HSE06+SOC gives mobile holes (h⁺) in langasite-type La<sub>3</sub>Ga<sub>5</sub>SnO<sub>14</sub> a thermoelectric power (TEP) at 300 K with doping of 1e+18 per cubic centimetre of 723 μV K⁻¹, a thermoelectric power (TEP) at 300 K with doping of 1e+19 per cubic centimetre of 525 μV K⁻¹, a thermoelectric power (TEP) at 300 K with doping of 1e+20 per cubic centimetre of 331 μV K⁻¹ and a thermoelectric power (TEP) at 300 K with doping of 1e+21 per cubic centimetre of 157 μV K⁻¹.
r2SCAN+SOC predicts that mobile holes (h⁺) in RhAsTe in P2<sub>1</sub>3 (remark: The undoped crystal's own electrons and holes change the coefficient by 10 μV/K or more up to 10¹⁸ per cm³ at 600 K and up to 10¹⁹ at 900 K, and the second set's often at heavier doping and lower temperature too. Those values hang on the gap, and on giving electrons and holes the same relaxation time. r2SCAN usually makes a gap too narrow. HSE06 gives these bands a gap of 0.96 eV) has a thermoelectric power (TEP) at 300 K with doping of 1e+18 per cubic centimetre of 521 μV K⁻¹, a thermoelectric power (TEP) at 300 K with doping of 1e+19 per cubic centimetre of 327 μV K⁻¹, a thermoelectric power (TEP) at 300 K with doping of 1e+20 per cubic centimetre of 160 μV K⁻¹ and a thermoelectric power (TEP) at 300 K with doping of 1e+21 per cubic centimetre of 51 μV K⁻¹.
r2SCAN+SOC predicts that holes in FeP4 in C2221 (remark: The undoped crystal's own electrons and holes change the coefficient by 10 μV/K or more up to 10¹⁸ per cm³ at 900 K, and the second set's often at heavier doping and lower temperature too. Those values hang on the gap, and on giving electrons and holes the same relaxation time. r2SCAN usually makes a gap too narrow. HSE06 gives these bands a gap of 1.81 eV) has a thermoelectric power (TEP) at 300 K with doping of 1e+18 per cubic centimetre of 571 μV K⁻¹, a thermoelectric power (TEP) at 300 K with doping of 1e+19 per cubic centimetre of 375 μV K⁻¹, a thermoelectric power (TEP) at 300 K with doping of 1e+20 per cubic centimetre of 194 μV K⁻¹ and a thermoelectric power (TEP) at 300 K with doping of 1e+21 per cubic centimetre of 64 μV K⁻¹.
HSE06+SOC predicts that holes in AgIr(SO4)2 in C2/m has a thermoelectric power (TEP) at 300 K with doping of 1e+18 per cubic centimetre of 734 μV K⁻¹, a thermoelectric power (TEP) at 300 K with doping of 1e+19 per cubic centimetre of 536 μV K⁻¹, a thermoelectric power (TEP) at 300 K with doping of 1e+20 per cubic centimetre of 338 μV K⁻¹ and a thermoelectric power (TEP) at 300 K with doping of 1e+21 per cubic centimetre of 142 μV K⁻¹.
HSE06+SOC predicts that mobile holes (h⁺) in HgCdTeS in R3m has a thermoelectric power (TEP) at 300 K with doping of 1e+20 per cubic centimetre of 59 μV K⁻¹.
HSE06 gives holes in Dy(OH)2Cl in P21/m a thermoelectric power (TEP) at 300 K with doping of 1e+18 per cubic centimetre of 593 μV K⁻¹, a thermoelectric power (TEP) at 300 K with doping of 1e+19 per cubic centimetre of 396 μV K⁻¹, a thermoelectric power (TEP) at 300 K with doping of 1e+20 per cubic centimetre of 209 μV K⁻¹ and a thermoelectric power (TEP) at 300 K with doping of 1e+21 per cubic centimetre of 78 μV K⁻¹.
r2SCAN+SOC gives mobile holes (h⁺) in hexagonal GST-225 (remark: The undoped crystal's own electrons and holes change the coefficient by 10 μV/K or more up to 10¹⁹ per cm³ at 300 K, up to 10²⁰ at 600 K and up to 10²⁰ at 900 K, and the second set's often at heavier doping and lower temperature too. Those values, of which some even have their sign reversed, hang on the gap, and on giving electrons and holes the same relaxation time. r2SCAN usually makes a gap too narrow. HSE06 gives these bands a gap of 0.09 eV) a thermoelectric power (TEP) at 300 K with doping of 1e+18 per cubic centimetre of 74 μV K⁻¹, a thermoelectric power (TEP) at 300 K with doping of 1e+19 per cubic centimetre of 137 μV K⁻¹, a thermoelectric power (TEP) at 300 K with doping of 1e+20 per cubic centimetre of 83 μV K⁻¹ and a thermoelectric power (TEP) at 300 K with doping of 1e+21 per cubic centimetre of 10 μV K⁻¹.
HSE06+SOC predicts that holes in Cs2HgO2 in I4/mmm has a thermoelectric power (TEP) at 300 K with doping of 1e+18 per cubic centimetre of 689 μV K⁻¹, a thermoelectric power (TEP) at 300 K with doping of 1e+19 per cubic centimetre of 491 μV K⁻¹, a thermoelectric power (TEP) at 300 K with doping of 1e+20 per cubic centimetre of 297 μV K⁻¹ and a thermoelectric power (TEP) at 300 K with doping of 1e+21 per cubic centimetre of 130 μV K⁻¹.
r2SCAN+SOC predicts that hole-type charge carriers in RbLi(NH2)2 in Pnma has a thermoelectric power (TEP) at 300 K with doping of 1e+18 per cubic centimetre of 673 μV K⁻¹, a thermoelectric power (TEP) at 300 K with doping of 1e+19 per cubic centimetre of 475 μV K⁻¹, a thermoelectric power (TEP) at 300 K with doping of 1e+20 per cubic centimetre of 279 μV K⁻¹ and a thermoelectric power (TEP) at 300 K with doping of 1e+21 per cubic centimetre of 96 μV K⁻¹.
HSE06+SOC predicts that mobile holes (h⁺) in barium silver vanadium sulfide BaAgVS<sub>4</sub> in P2<sub>1</sub>/m has a thermoelectric power (TEP) at 300 K with doping of 1e+18 per cubic centimetre of 590 μV K⁻¹, a thermoelectric power (TEP) at 300 K with doping of 1e+19 per cubic centimetre of 393 μV K⁻¹, a thermoelectric power (TEP) at 300 K with doping of 1e+20 per cubic centimetre of 207 μV K⁻¹ and a thermoelectric power (TEP) at 300 K with doping of 1e+21 per cubic centimetre of 71 μV K⁻¹.
HSE06+SOC predicts that mobile holes (h⁺) in thallium silver sulfide TlAgS in Pnma has a thermoelectric power (TEP) at 300 K with doping of 1e+18 per cubic centimetre of 487 μV K⁻¹, a thermoelectric power (TEP) at 300 K with doping of 1e+19 per cubic centimetre of 291 μV K⁻¹, a thermoelectric power (TEP) at 300 K with doping of 1e+20 per cubic centimetre of 119 μV K⁻¹ and a thermoelectric power (TEP) at 300 K with doping of 1e+21 per cubic centimetre of 42 μV K⁻¹.
HSE06+SOC predicts that electrons in Bi3W2SbO12 in P1 has a thermoelectric power (TEP) at 300 K with doping of 1e+18 per cubic centimetre of -528 μV K⁻¹, a thermoelectric power (TEP) at 300 K with doping of 1e+19 per cubic centimetre of -331 μV K⁻¹, a thermoelectric power (TEP) at 300 K with doping of 1e+20 per cubic centimetre of -147 μV K⁻¹ and a thermoelectric power (TEP) at 300 K with doping of 1e+21 per cubic centimetre of -35 μV K⁻¹.
HSE06+SOC gives electrons in ScNbIr2Sb2 in Pmn21 a thermoelectric power (TEP) at 300 K with doping of 1e+18 per cubic centimetre of -452 μV K⁻¹, a thermoelectric power (TEP) at 300 K with doping of 1e+19 per cubic centimetre of -262 μV K⁻¹, a thermoelectric power (TEP) at 300 K with doping of 1e+20 per cubic centimetre of -124 μV K⁻¹ and a thermoelectric power (TEP) at 300 K with doping of 1e+21 per cubic centimetre of -32 μV K⁻¹.
HSE06+SOC predicts that mobile holes (h⁺) in lithium chromate in R-3 (remark: The holes are so heavy that they may hop rather than move in bands, which the calculation assumes) has a thermoelectric power (TEP) at 300 K with doping of 1e+18 per cubic centimetre of 756 μV K⁻¹, a thermoelectric power (TEP) at 300 K with doping of 1e+19 per cubic centimetre of 558 μV K⁻¹, a thermoelectric power (TEP) at 300 K with doping of 1e+20 per cubic centimetre of 360 μV K⁻¹ and a thermoelectric power (TEP) at 300 K with doping of 1e+21 per cubic centimetre of 171 μV K⁻¹.
r2SCAN+SOC predicts that mobile electrons in strontium tellurate in Pbcn has a thermoelectric power (TEP) at 300 K with doping of 1e+18 per cubic centimetre of -418 μV K⁻¹, a thermoelectric power (TEP) at 300 K with doping of 1e+19 per cubic centimetre of -227 μV K⁻¹ and a thermoelectric power (TEP) at 300 K with doping of 1e+20 per cubic centimetre of -78 μV K⁻¹.
HSE06+SOC predicts that electrons in BaSr4Te5 in I4/mmm has a thermoelectric power (TEP) at 300 K with doping of 1e+18 per cubic centimetre of -437 μV K⁻¹, a thermoelectric power (TEP) at 300 K with doping of 1e+19 per cubic centimetre of -247 μV K⁻¹, a thermoelectric power (TEP) at 300 K with doping of 1e+20 per cubic centimetre of -100 μV K⁻¹ and a thermoelectric power (TEP) at 300 K with doping of 1e+21 per cubic centimetre of -22 μV K⁻¹.
r2SCAN+SOC predicts that mobile holes (h⁺) in Ge<sub>8</sub>Se<sub>7</sub>S in P-1 (remark: The undoped crystal's own electrons and holes change the coefficient by 10 μV/K or more up to 10¹⁸ per cm³ at 900 K, and the second set's often at heavier doping and lower temperature too. Those values hang on the gap, and on giving electrons and holes the same relaxation time. r2SCAN usually makes a gap too narrow. HSE06 gives these bands a gap of 1.39 eV) has a thermoelectric power (TEP) at 300 K with doping of 1e+18 per cubic centimetre of 531 μV K⁻¹, a thermoelectric power (TEP) at 300 K with doping of 1e+19 per cubic centimetre of 335 μV K⁻¹, a thermoelectric power (TEP) at 300 K with doping of 1e+20 per cubic centimetre of 161 μV K⁻¹ and a thermoelectric power (TEP) at 300 K with doping of 1e+21 per cubic centimetre of 41 μV K⁻¹.
HSE06+SOC gives mobile electrons in Ba<sub>2</sub>Zn<sub>2</sub>O<sub>2</sub>TeSe in P3m1 a thermoelectric power (TEP) at 300 K with doping of 1e+18 per cubic centimetre of -350 μV K⁻¹, a thermoelectric power (TEP) at 300 K with doping of 1e+19 per cubic centimetre of -169 μV K⁻¹ and a thermoelectric power (TEP) at 300 K with doping of 1e+20 per cubic centimetre of -43 μV K⁻¹.
HSE06+SOC gives mobile holes (h⁺) in caesium dichloroiodide in R-3m a thermoelectric power (TEP) at 300 K with doping of 1e+18 per cubic centimetre of 675 μV K⁻¹, a thermoelectric power (TEP) at 300 K with doping of 1e+19 per cubic centimetre of 478 μV K⁻¹, a thermoelectric power (TEP) at 300 K with doping of 1e+20 per cubic centimetre of 288 μV K⁻¹ and a thermoelectric power (TEP) at 300 K with doping of 1e+21 per cubic centimetre of 122 μV K⁻¹.
r2SCAN+SOC predicts that electrons in Si2(CN2)N2 in Aea2 has a thermoelectric power (TEP) at 300 K with doping of 1e+18 per cubic centimetre of -578 μV K⁻¹, a thermoelectric power (TEP) at 300 K with doping of 1e+19 per cubic centimetre of -380 μV K⁻¹, a thermoelectric power (TEP) at 300 K with doping of 1e+20 per cubic centimetre of -189 μV K⁻¹ and a thermoelectric power (TEP) at 300 K with doping of 1e+21 per cubic centimetre of -66 μV K⁻¹.
r2SCAN+SOC predicts that mobile holes (h⁺) in wurtzite cadmium(II) oxide (remark: The undoped crystal's own electrons and holes change the coefficient by 10 μV/K or more up to 10¹⁹ per cm³ at 300 K, up to 10²⁰ at 600 K and up to 10²⁰ at 900 K, and the second set's often at heavier doping and lower temperature too. Those values, of which some even have their sign reversed, hang on the gap, and on giving electrons and holes the same relaxation time. r2SCAN usually makes a gap too narrow. HSE06 gives these bands a gap of 1.10 eV) has a thermoelectric power (TEP) at 300 K with doping of 1e+18 per cubic centimetre of 78 μV K⁻¹, a thermoelectric power (TEP) at 300 K with doping of 1e+19 per cubic centimetre of 392 μV K⁻¹, a thermoelectric power (TEP) at 300 K with doping of 1e+20 per cubic centimetre of 226 μV K⁻¹ and a thermoelectric power (TEP) at 300 K with doping of 1e+21 per cubic centimetre of 80 μV K⁻¹.
r2SCAN+SOC gives holes in CaP7 in P21/c (remark: The undoped crystal's own electrons and holes change the coefficient by 10 μV/K or more up to 10¹⁸ per cm³ at 900 K, and the second set's often at heavier doping and lower temperature too. Those values hang on the gap, and on giving electrons and holes the same relaxation time. r2SCAN usually makes a gap too narrow. HSE06 gives these bands a gap of 1.62 eV) a thermoelectric power (TEP) at 300 K with doping of 1e+18 per cubic centimetre of 577 μV K⁻¹, a thermoelectric power (TEP) at 300 K with doping of 1e+19 per cubic centimetre of 380 μV K⁻¹, a thermoelectric power (TEP) at 300 K with doping of 1e+20 per cubic centimetre of 193 μV K⁻¹ and a thermoelectric power (TEP) at 300 K with doping of 1e+21 per cubic centimetre of 52 μV K⁻¹.
HSE06+SOC gives mobile electrons in cesium closo-dodecaborate in Fm-3 a thermoelectric power (TEP) at 300 K with doping of 1e+18 per cubic centimetre of -422 μV K⁻¹, a thermoelectric power (TEP) at 300 K with doping of 1e+19 per cubic centimetre of -230 μV K⁻¹ and a thermoelectric power (TEP) at 300 K with doping of 1e+20 per cubic centimetre of -78 μV K⁻¹.
r2SCAN+SOC gives mobile holes (h⁺) in Na<sub>2</sub>C<sub>6</sub>O<sub>4</sub>Br<sub>2</sub>·4H<sub>2</sub>O in P-1 a thermoelectric power (TEP) at 300 K with doping of 1e+18 per cubic centimetre of 692 μV K⁻¹, a thermoelectric power (TEP) at 300 K with doping of 1e+19 per cubic centimetre of 494 μV K⁻¹, a thermoelectric power (TEP) at 300 K with doping of 1e+20 per cubic centimetre of 294 μV K⁻¹ and a thermoelectric power (TEP) at 300 K with doping of 1e+21 per cubic centimetre of 80 μV K⁻¹.
HSE06+SOC gives mobile electrons in BaLaCuTeSe<sub>2</sub> in Cmcm a thermoelectric power (TEP) at 300 K with doping of 1e+18 per cubic centimetre of -431 μV K⁻¹, a thermoelectric power (TEP) at 300 K with doping of 1e+19 per cubic centimetre of -237 μV K⁻¹ and a thermoelectric power (TEP) at 300 K with doping of 1e+20 per cubic centimetre of -81 μV K⁻¹.
r2SCAN+SOC gives mobile electrons in CdIn<sub>4</sub>As<sub>4</sub>Se in R3m (remark: The undoped crystal's own electrons and holes change the coefficient by 10 μV/K or more up to 10¹⁸ per cm³ at 600 K and up to 10¹⁸ at 900 K, and the second set's often at heavier doping and lower temperature too. Those values hang on the gap, and on giving electrons and holes the same relaxation time. r2SCAN usually makes a gap too narrow. HSE06 gives these bands a gap of 0.35 eV) a thermoelectric power (TEP) at 300 K with doping of 1e+18 per cubic centimetre of -80 μV K⁻¹ and a thermoelectric power (TEP) at 300 K with doping of 1e+19 per cubic centimetre of -35 μV K⁻¹.
r2SCAN+SOC gives mobile holes (h⁺) in cadmium zinc sulfide CdZnS<sub>2</sub> in Pmc2<sub>1</sub> a thermoelectric power (TEP) at 300 K with doping of 1e+18 per cubic centimetre of 506 μV K⁻¹, a thermoelectric power (TEP) at 300 K with doping of 1e+19 per cubic centimetre of 313 μV K⁻¹, a thermoelectric power (TEP) at 300 K with doping of 1e+20 per cubic centimetre of 157 μV K⁻¹ and a thermoelectric power (TEP) at 300 K with doping of 1e+21 per cubic centimetre of 68 μV K⁻¹.
HSE06+SOC predicts that mobile holes (h⁺) in Sb<sub>3</sub>O<sub>4</sub>Cl in P2/c has a thermoelectric power (TEP) at 300 K with doping of 1e+18 per cubic centimetre of 694 μV K⁻¹, a thermoelectric power (TEP) at 300 K with doping of 1e+19 per cubic centimetre of 496 μV K⁻¹, a thermoelectric power (TEP) at 300 K with doping of 1e+20 per cubic centimetre of 298 μV K⁻¹ and a thermoelectric power (TEP) at 300 K with doping of 1e+21 per cubic centimetre of 114 μV K⁻¹.
HSE06+SOC gives mobile electrons in calcium indium phosphide CaIn<sub>2</sub>P<sub>2</sub> in R-3m a thermoelectric power (TEP) at 300 K with doping of 1e+20 per cubic centimetre of -91 μV K⁻¹ and a thermoelectric power (TEP) at 300 K with doping of 1e+21 per cubic centimetre of -47 μV K⁻¹.
HSE06+SOC predicts that mobile electrons in calcium gallium aluminum oxide Ca<sub>2</sub>GaAlO<sub>5</sub> in Ima2 has a thermoelectric power (TEP) at 300 K with doping of 1e+18 per cubic centimetre of -390 μV K⁻¹, a thermoelectric power (TEP) at 300 K with doping of 1e+19 per cubic centimetre of -200 μV K⁻¹ and a thermoelectric power (TEP) at 300 K with doping of 1e+20 per cubic centimetre of -62 μV K⁻¹.
HSE06+SOC gives mobile holes (h⁺) in CsTh<sub>2</sub>(PO<sub>4</sub>)<sub>3</sub> in C2/c a thermoelectric power (TEP) at 300 K with doping of 1e+18 per cubic centimetre of 665 μV K⁻¹, a thermoelectric power (TEP) at 300 K with doping of 1e+19 per cubic centimetre of 467 μV K⁻¹, a thermoelectric power (TEP) at 300 K with doping of 1e+20 per cubic centimetre of 270 μV K⁻¹ and a thermoelectric power (TEP) at 300 K with doping of 1e+21 per cubic centimetre of 89 μV K⁻¹.
r2SCAN+SOC predicts that mobile electrons in mercury zinc selenide HgZn<sub>2</sub>Se<sub>3</sub> in Cc has a thermoelectric power (TEP) at 300 K with doping of 1e+18 per cubic centimetre of -185 μV K⁻¹ and a thermoelectric power (TEP) at 300 K with doping of 1e+19 per cubic centimetre of -60 μV K⁻¹.